Simulation summary

Q: What does r2SCAN+U+rVV10 give for BaCa2MnCl8 (P2/m)?
A: The electric field gradient (EFG) V$_{zz}$ at barium nuclei is 8.36 ×10²¹ V/m², the asymmetry parameter η of the Ba EFG tensor is 0.59, the absolute value of eQV_zz/h at the barium nucleus is 47.7 MHz, the highest pure quadrupole resonance frequency of barium is 25.2 MHz, the electric field gradient (EFG) V$_{zz}$ at calcium nuclei is 1.13 ×10²¹ V/m² and the asymmetry parameter η of the Ca EFG tensor is 0.16.

Task: estimate the r2SCAN+rVV10 result for orthorhombic SnZrSe$_{3}$S (#31).
Answer: energy above hull (E$_{hull}$) 74 meV/atom, crystal binding energy relative to isolated atoms 4.43 eV atom⁻¹, crystal density 5.15 g/cc and ΔE$_{f}$ with SOC -0.987 eV atom⁻¹